DFT results

| Crystal | Symmetry | Method | Result |
|---|---|---|---|
| rubidium europium fluoride RbEuF₃ | Pnma | GGA-PBE | density 4.62 g/cm³; energy above competing phases 13 meV/atom; cohesive energy 4.54 eV/atom; states at Fermi level 0.43 per eV per atom |
| barium niobium tungsten selenide BaNb₂WSe₆ | P-6 | r2SCAN+rVV10 | density 6.44 g/cm³; cohesive energy 5.23 eV/atom |